Simulation summary

Calculations on In$_{3}$AgMg$_{12}$ in P4/mmm, tetragonal with r2SCAN meta-GGA yield an imaginary part of the interband dielectric function at 0.5 eV of 151, an imaginary part of the interband dielectric function at 0.75 eV of 60, an imaginary part of the interband dielectric function at 1 eV of 51, an imaginary part of the interband dielectric function at 1.25 eV of 51, an imaginary part of the interband dielectric function at 1.5 eV of 33 and an imaginary part of the interband dielectric function at 2 eV of 12.
Calculations on SrMgGa2Al2 in P-3m1 with r2SCAN meta-GGA yield an imaginary part of the interband dielectric function at 0.5 eV of 56, an imaginary part of the interband dielectric function at 0.75 eV of 24, an imaginary part of the interband dielectric function at 1 eV of 18, an imaginary part of the interband dielectric function at 1.25 eV of 17, an imaginary part of the interband dielectric function at 1.5 eV of 21 and an imaginary part of the interband dielectric function at 2 eV of 23.
With r2SCAN meta-GGA, we obtain for IrRhFeV in I$\bar{4}$m2, tetragonal an imaginary part of the interband dielectric function at 3 eV of 26 and an imaginary part of the interband dielectric function at 5 eV of 8.5.
Calculations on RhNi$_{4}$Hf in F$\bar{4}$3m, cubic with r2SCAN meta-GGA yield an imaginary part of the interband dielectric function at 0.5 eV of 94, an imaginary part of the interband dielectric function at 0.75 eV of 92, an imaginary part of the interband dielectric function at 1 eV of 62, an imaginary part of the interband dielectric function at 1.25 eV of 45, an imaginary part of the interband dielectric function at 1.5 eV of 35 and an imaginary part of the interband dielectric function at 2 eV of 23.
Calculations on Sn$_{2}$Ni$_{3}$Ca$_{2}$ in Pmma, orthorhombic with r2SCAN meta-GGA yield an imaginary part of the interband dielectric function at 3 eV of 6.5 and an imaginary part of the interband dielectric function at 5 eV of 5.4.
With r2SCAN meta-GGA, we obtain for Cu$_{3}$IrY$_{3}$ in C2/m, monoclinic an imaginary part of the interband dielectric function at 0.5 eV of 75, an imaginary part of the interband dielectric function at 0.75 eV of 46, an imaginary part of the interband dielectric function at 1 eV of 33, an imaginary part of the interband dielectric function at 1.25 eV of 25, an imaginary part of the interband dielectric function at 1.5 eV of 22 and an imaginary part of the interband dielectric function at 2 eV of 17.
With r2SCAN meta-GGA, we obtain for ZrNiAuAl in P-6m2 an imaginary part of the interband dielectric function at 0.5 eV of 18, an imaginary part of the interband dielectric function at 0.75 eV of 25, an imaginary part of the interband dielectric function at 1 eV of 32, an imaginary part of the interband dielectric function at 1.25 eV of 19, an imaginary part of the interband dielectric function at 1.5 eV of 15 and an imaginary part of the interband dielectric function at 2 eV of 16.
With r2SCAN meta-GGA, we obtain for Al$_{10}$Ca$_{7}$ in R$\bar{3}$m, rhombohedral an imaginary part of the interband dielectric function at 0.5 eV of 48, an imaginary part of the interband dielectric function at 0.75 eV of 51, an imaginary part of the interband dielectric function at 1 eV of 38, an imaginary part of the interband dielectric function at 1.25 eV of 28, an imaginary part of the interband dielectric function at 1.5 eV of 26 and an imaginary part of the interband dielectric function at 2 eV of 19.
With r2SCAN meta-GGA, we obtain for ZnIn14Sn in P4/mmm an imaginary part of the interband dielectric function at 0.5 eV of 105, an imaginary part of the interband dielectric function at 0.75 eV of 48, an imaginary part of the interband dielectric function at 1 eV of 35, an imaginary part of the interband dielectric function at 1.25 eV of 35, an imaginary part of the interband dielectric function at 1.5 eV of 35 and an imaginary part of the interband dielectric function at 2 eV of 14.
With r2SCAN meta-GGA, we obtain for GaPd$_{8}$Sb$_{2}$ in Immm, orthorhombic an imaginary part of the interband dielectric function at 0.5 eV of 47, an imaginary part of the interband dielectric function at 0.75 eV of 51, an imaginary part of the interband dielectric function at 1 eV of 43, an imaginary part of the interband dielectric function at 1.25 eV of 36, an imaginary part of the interband dielectric function at 1.5 eV of 27 and an imaginary part of the interband dielectric function at 2 eV of 18.
Calculations on Bi$_{2}$SnHg in R$\bar{3}$m, rhombohedral with r²SCAN+rVV10 yield an imaginary part of the interband dielectric function at 3 eV of 4.0 and an imaginary part of the interband dielectric function at 5 eV of 1.5.
With r2SCAN meta-GGA, we obtain for Ga$_{5}$PtSc in P4/mmm, tetragonal an imaginary part of the interband dielectric function at 3 eV of 16 and an imaginary part of the interband dielectric function at 5 eV of 9.6.
Calculations on B2 CoFe with r2SCAN meta-GGA yield an imaginary part of the interband dielectric function at 0.5 eV of 7.4, an imaginary part of the interband dielectric function at 0.75 eV of 3.3, an imaginary part of the interband dielectric function at 1 eV of 7.4, an imaginary part of the interband dielectric function at 1.25 eV of 27, an imaginary part of the interband dielectric function at 1.5 eV of 18 and an imaginary part of the interband dielectric function at 2 eV of 18.
Calculations on Sc$_{4}$AuTeSe$_{2}$ in P2/m, monoclinic with r2SCAN meta-GGA yield an imaginary part of the interband dielectric function at 0.5 eV of 39, an imaginary part of the interband dielectric function at 0.75 eV of 34, an imaginary part of the interband dielectric function at 1 eV of 24, an imaginary part of the interband dielectric function at 1.25 eV of 18, an imaginary part of the interband dielectric function at 1.5 eV of 13 and an imaginary part of the interband dielectric function at 2 eV of 10.
With r²SCAN+rVV10, we obtain for BiAuSr in P6$_{3}$/mmc, hexagonal an imaginary part of the interband dielectric function at 0.5 eV of 7.6, an imaginary part of the interband dielectric function at 0.75 eV of 9.6, an imaginary part of the interband dielectric function at 1 eV of 10, an imaginary part of the interband dielectric function at 1.25 eV of 8.8, an imaginary part of the interband dielectric function at 1.5 eV of 8.1 and an imaginary part of the interband dielectric function at 2 eV of 28.
With r2SCAN meta-GGA, we obtain for Al$_{4}$AuNiY$_{2}$ in Amm2, orthorhombic an imaginary part of the interband dielectric function at 3 eV of 13 and an imaginary part of the interband dielectric function at 5 eV of 8.1.